AgCuLi3O4 (No. 8) by PBEsol+DMFT -> Sommerfeld coefficient γ 70.803 mJ/(mol K²)
Ni7W (No. 187), uniaxially strained by +1.5% along [1-100] by PBEsol+DMFT -> Sommerfeld coefficient γ 21.872 mJ/(mol K²)
SSe3SnTi (No. 8) by PBEsol+DMFT -> Sommerfeld coefficient γ 3.984 mJ/(mol K²)
Ni2Pt7 (No. 162), (11-20) surface, 4.7-Å-thick slab by PBEsol+DMFT -> Sommerfeld coefficient γ 52.848 mJ/(mol K²)
PtNb2S4Se2 (C2/m), sheet, 1 layer by PBEsol+DMFT -> Sommerfeld coefficient γ 3.753 mJ/(mol K²)
IrNiSi (P4/nmm), (001) surface, 11.9 Å film by PBEsol+DMFT -> Sommerfeld coefficient γ 5.457 mJ/(mol K²)
NbSe4V (No. 160), 1/1 superlattice by PBEsol+DMFT -> Sommerfeld coefficient γ 18.300 mJ/(mol K²)
NiPdAl (P4/mbm), 1 + 1 superlattice by PBEsol+DMFT -> Sommerfeld coefficient γ 4.836 mJ/(mol K²)
B2LaRu2, (010)-cut slab, ~9 Å thick, outermost La replaced by Nd by PBEsol+DMFT -> Sommerfeld coefficient γ 6.360 mJ/(mol K²)
InS6Ti3 (No. 148), (11-20) surface, 5.8-Å-thick slab by PBEsol+DMFT -> Sommerfeld coefficient γ 34.93 mJ/(mol K²)
PtRhCu2 (Fm-3m) by PBEsol+DMFT -> Sommerfeld coefficient γ 22.708 mJ/(mol K²)
HgNi (No. 221), biaxially strained by -2.25% in the (001) plane by PBEsol+DMFT -> Sommerfeld coefficient γ 4.322 mJ/(mol K²)
HfN4TaTi2 (No. 65) by PBEsol+DMFT -> Sommerfeld coefficient γ 9.320 mJ/(mol K²)
ZrTaNb (P3m1) by PBEsol+DMFT -> Sommerfeld coefficient γ 10.716 mJ/(mol K²)
CMo2NTa2 (No. 164) by PBEsol+DMFT -> Sommerfeld coefficient γ 10.122 mJ/(mol K²)
TaTeTi (No. 129) by PBEsol+DMFT -> Sommerfeld coefficient γ 5.343 mJ/(mol K²)
Ca2Ni2Zn (No. 71) by PBEsol+DMFT -> Sommerfeld coefficient γ 7.430 mJ/(mol K²)
Zr3Cu2NiGa3 (P-62m) by PBEsol+DMFT -> Sommerfeld coefficient γ 10.431 mJ/(mol K²)
InNbO2 (No. 166) by PBEsol+DMFT -> Sommerfeld coefficient γ 4.072 mJ/(mol K²)
CdIr2Mo (No. 123) by PBEsol+DMFT -> Sommerfeld coefficient γ 5.292 mJ/(mol K²)
CrFe5Pd2 (No. 139) by PBEsol+DMFT -> Sommerfeld coefficient γ 120.40 mJ/(mol K²)
BCoMgPt2 (No. 123) by PBEsol+DMFT -> Sommerfeld coefficient γ 3.565 mJ/(mol K²)
Ga2PtRu (No. 123) by PBEsol+DMFT -> Sommerfeld coefficient γ 2.956 mJ/(mol K²)
Ni3Rh (No. 221), (111) surface, 4.1-Å-thick slab by PBEsol+DMFT -> Sommerfeld coefficient γ 74.80 mJ/(mol K²)
Ir3V (No. 221), under an applied pressure of 6 GPa by PBEsol+DMFT -> Sommerfeld coefficient γ 5.244 mJ/(mol K²)
Ni2P2Tm (No. 139) by PBEsol+DMFT -> Sommerfeld coefficient γ 3.565 mJ/(mol K²)
PSeV (No. 71), keeping the NbPSe lattice by PBEsol+DMFT -> Sommerfeld coefficient γ 8.697 mJ/(mol K²)
C2Ti3 (No. 160) by PBEsol+DMFT -> Sommerfeld coefficient γ 6.765 mJ/(mol K²)
GaRhZr (No. 189) by PBEsol+DMFT -> Sommerfeld coefficient γ 5.046 mJ/(mol K²)
C6H8Cl6Cu2N4 (No. 2) by PBEsol+DMFT (remark: not the ground state) -> Sommerfeld coefficient γ 34.35 mJ/(mol K²)
La4RuZn3 (Pmm2) by PBEsol+DMFT -> Sommerfeld coefficient γ 17.080 mJ/(mol K²)
AgCu3Rh2 (No. 123) by PBEsol+DMFT -> Sommerfeld coefficient γ 27.804 mJ/(mol K²)